First-principles data

## VMnCoPt [P-1]
DFT-r2SCAN results
remark: doubtful
conventional cell volume: 53.44 Å³
number of atoms in the cell: 4